compound & symmetry & system & method & result \\
\hline
I-42d AgGaS2(110) on I-42d AgAlS2(110), fit 2 & - & - & r2SCAN+rVV10 with HSE06 band edges & valence offset (film less substrate) 0.347 eV; conduction offset (film less substrate) -0.574 eV \\
tetragonal AgZn2AlSe4 & I-42m, no. 121 & interstitial hydrogen (H_i), in the growth regime where the defect forms most readily & r2SCAN with HSE06 band edges & formation energy with Fermi level in mid gap 1.68 eV \\